{"compound": "KAsF6", "space_group": "R-3", "system": "(14-50) surface, outermost layer F, subsurface F, F and KAs, from the bulk band edges", "method": "r2SCAN", "surface ionization energy [eV]": 10.2}
{"compound": "CaLaPd2Al4", "space_group": "Amm2", "method": "r2SCAN", "elastic constant (C44) [GPa]": 20.0, "elastic constant (C55) [GPa]": 33.1, "elastic constant (C66) [GPa]": 67.1}
{"compound": "Ni7UO2(BO4)2(BO3)2", "space_group": "Pnnm", "method": "r²SCAN+U", "energy above hull [meV/atom]": 0.0, "density [g/cm³]": 5.89}
{"compound": "Na2AgMnCl5", "space_group": "Cmc21", "method": "HSE06", "calculated least direct gap [eV]": 4.49}
{"compound": "SrAu2In2", "space_group": "Pnma", "method": "r2SCAN", "absorption of a small sphere in water (400 to 700 nm) [μm²/μm³]": 25, "absorption of a small sphere in water (700 to 1350 nm) [μm²/μm³]": 4.1}
{"compound": "VO3", "space_group": "C2/m", "method": "r²SCAN+rVV10", "nearest neighbours (O–O) [Å]": 1.20, "nearest neighbours (V–O) [Å]": 1.56}
{"compound": "TaS2Br2", "space_group": "P-1", "method": "r²SCAN+rVV10", "electron effective mass [m_e]": 1.50}
{"compound": "Ti3Pt4Bi4", "space_group": "I-42m", "method": "r2SCAN", "electron density of states mass [m_e]": 0.51, "effective density of conduction states at 300 K [per cm³]": 9e+18, "distance to the next conduction band [eV]": 0.27, "hole mass [m_e]": 0.68, "hole density of states mass [m_e]": 1.9, "effective density of valence states at 300 K [per cm³]": 6.8e+19}
{"compound": "La2Ni2Al", "space_group": "P4/mbm", "method": "r2SCAN", "permittivity at 633 nm (ε1)": -2.8, "permittivity at 633 nm (ε2)": 21}
{"compound": "V4AuGaN2", "space_group": "P-6m2", "method": "r2SCAN", "unscreened plasma energy of free electrons [eV]": 3.27, "least unscreened plasma energy over polarisations [eV]": 1.94, "lowest plasmon [eV]": 13.92, "sunlight absorbed by an opaque piece [%]": 41, "daylight through a 10 nm film [%]": 19, "width of hyperbolic range [eV]": 0.00}
{"compound": "Na4La3CeS8", "space_group": "R-3m", "system": "calculated at 300 K", "method": "r²SCAN+rVV10", "lattice thermal conductivity [W/(m K)]": 3.5, "isotopically pure lattice thermal conductivity [W/(m K)]": 3.5, "lattice thermal conductivity in 100 nm grains [W/(m K)]": 2.4, "lattice thermal diffusivity [mm²/s]": 2.2, "isochoric heat capacity [MJ/(m³ K)]": 1.56, "heat capacity weighted anharmonic linewidth percent of frequency": 2.5}
{"compound": "Pt9InSb2", "space_group": "P4/mmm", "method": "r2SCAN", "field gradient Vzz (In) [×10²¹ V/m²]": 0.60, "field gradient's asymmetry (In)": 0.00, "quadrupole coupling size (In) [MHz]": 11.1, "highest NQR line (In) [MHz]": 1.85, "field gradient Vzz (Sb) [×10²¹ V/m²]": 0.96, "field gradient's asymmetry (Sb)": 0.00}
{"compound": "Am2Ge2O7", "space_group": "Fd-3m", "method": "HSE06", "calculated band gap [eV]": 2.1}
{"compound": "Hf8Pd4As3P", "space_group": "Cm", "method": "r²SCAN+rVV10", "calculated band gap [eV]": 0.0}
{"compound": "Rb6CdO4", "space_group": "P63mc", "method": "r2SCAN", "energy above hull [meV/atom]": 0.0, "cohesive energy [eV/atom]": 2.72, "density [g/cm³]": 4.63}
{"compound": "α-Al2O3", "system": "Mg_Al-Ca_Al associate", "method": "r2SCAN", "remark": "the host may rearrange around Ca_Al–Mg_Al(+2); the host may rearrange around Ca_Al–Mg_Al(+1)", "transition level above valence band (+2/+1) [eV]": -0.38}